Calculated properties

Q: What does HSE give for Al incorporated on the Cr sublattice (Al(Cr)) in AlB2-type CrB₂ (space group P6/mmm) (Al doping level: 12.5%)?
A: The DOS within ~0.4 eV of E_F is 0.162 states/eV per atom, the spin polarization near E_F is 7.42 %, the cell spin magnetic moment is 15.84 μB and the maximum site-projected spin moment is 2.468 μB.

Q: What does HSE12s give for a neutral Ga-on-Si antisite defect (Ga(Si)) in Pt₂GaSi (space group P2₁/m) (32 atoms per supercell)?
A: The DOS within ~0.4 eV of E_F is 0.182 states/eV per atom.

Q: What does GGA-PBEsol give for ordered In₂.₅Ga₀.₅Te₄ (space group I-4) (P = 0.5 GPa)?
A: The DOS within ~0.4 eV of E_F is 0.267 states/eV per atom.

Task: estimate the r²SCAN+rVV10 result for Ta₂NbMoSe₈ (space group Pmm2).
Answer: DOS within ~0.4 eV of E_F 0.553 states/eV per atom

Q: What does HSE12 give for Hf incorporated on the Ca sublattice (Hf(Ca)) in CaPt₄Si₂ (space group P4₂/mnm) (substituted fraction x = 1/4)?
A: The DOS within ~0.4 eV of E_F is 0.275 states/eV per atom.

Q: What does r²SCAN give for Cu incorporated on the Co sublattice (Cu(Co)) in CoNi₃Al₄ (space group Pmmm) (substituted fraction x = 1/4)?
A: The DOS within ~0.4 eV of E_F is 0.474 states/eV per atom.

Q: What does HSE give for In incorporated on the Al sublattice (In(Al)) in LaPd₂Al₃ (space group P6/mmm) (In doping level: 16.7%)?
A: The DOS within ~0.4 eV of E_F is 0.334 states/eV per atom.

Task: estimate the vdW-DF2 result for Ca₄ZnCu₅Sn₂ (space group Amm2).
Answer: DOS within ~0.4 eV of E_F 0.442 states/eV per atom

Task: estimate the GGA-PBEsol result for NbMo₂Al (space group P4/mmm).
Answer: DOS within ~0.4 eV of E_F 0.927 states/eV per atom, isotropic shear modulus μ (Hill approximation) 73.00 GPa, Young's modulus (Voigt–Reuss–Hill average) 196.1 GPa, elastic modulus C11 318.2 GPa, elastic modulus C12 130.4 GPa and elastic modulus C13 181.5 GPa

Q: What does GGA-PBEsol give for Ga incorporated on the Al sublattice (Ga(Al)) (site 2 of 2) in La₁₂AgAl₃ (space group P4/mmm) (substituted fraction x = 1/6)?
A: The DOS within ~0.4 eV of E_F is 1.212 states/eV per atom.

Task: estimate the HSE result for a neutral Zr-on-Ti antisite defect (Zr(Ti)) in Hf₃ZrTi₂N₆ (space group P4/mmm) (48 atoms per supercell).
Answer: DOS within ~0.4 eV of E_F 0.317 states/eV per atom

Q: What does GGA-PBEsol give for LiPdAu₃C₆N₆ (space group P312) (remark: doubtful: the average over energy may be far from the value at the Fermi level itself, and can even change the other way)?
A: The DOS within ~0.4 eV of E_F is 0.332 states/eV per atom.

Task: estimate the N12 result for Nb₃Ru₄Ge₄ (space group Immm).
Answer: DOS within ~0.4 eV of E_F 0.731 states/eV per atom

Q: What does GGA-PBEsol give for ZrCo6P4 (space group P-6m2) (+1.2% biaxial strain in the (10-10) plane)?
A: The DOS within ~0.4 eV of E_F is 0.684 states/eV per atom, the total energy per atom referenced to zero strain is 4.248 meV/atom and the average in-plane stress (σ_xx + σ_yy)/2 (tensile > 0) is 5.089 GPa.

Q: What does vdW-DF2 give for Y₆BiO₁₂ (space group R-3) ((11-20)-plane biaxial strain: -4.5%)?
A: The DOS within ~0.4 eV of E_F is 0.494 states/eV per atom.

Task: estimate the r²SCAN-L result for Pb incorporated on the Sn sublattice (Pb(Sn)) in Ca₅Sn₂Sb (space group Fmmm) (substituted fraction x = 1/8).
Answer: DOS within ~0.4 eV of E_F 0.312 states/eV per atom

Task: estimate the r²SCAN result for Ti₂FeCoSb₂ (space group R3m) (remark: doubtful).
Answer: DOS within ~0.4 eV of E_F 0.428 states/eV per atom, spin polarization near E_F -67.37 % and maximum site-projected spin moment 1.875 μB

Q: What does BLYP give for Pt₅Rh₂Al₇ (space group Cmmm)?
A: The DOS within ~0.4 eV of E_F is 0.396 states/eV per atom.

Q: What does r²SCAN+SOC give for NbTaSi (space group I4/mmm)?
A: The DOS within ~0.4 eV of E_F is 0.498 states/eV per atom.

Task: estimate the optB88-vdW result for Ge5Si3C6 (space group Cm).
Answer: DOS within ~0.4 eV of E_F 0.105 states/eV per atom

Q: What does HSE give for Pd substituting for Ni (site 3 of 5) in Fe4Co3Ni9 (space group P-4m2) (11.1% Pd)?
A: The DOS within ~0.4 eV of E_F is 0.223 states/eV per atom, the spin polarization near E_F is -22.29 %, the cell spin magnetic moment is 25.93 μB and the maximum site-projected spin moment is 3.572 μB.

Q: What does GGA-PBEsol give for Ti₄Nb₄Zn (space group I4/mmm)?
A: The DOS within ~0.4 eV of E_F is 1.238 states/eV per atom.

Task: estimate the DFT-LDA result for Mn (space group Im-3m).
Answer: DOS within ~0.4 eV of E_F 1.992 states/eV per atom

Task: estimate the HSEsol result for Ga incorporated on the Al sublattice (Ga(Al)) in In₅Al (space group Fmmm) (substituted fraction x = 1/4).
Answer: DOS within ~0.4 eV of E_F 0.377 states/eV per atom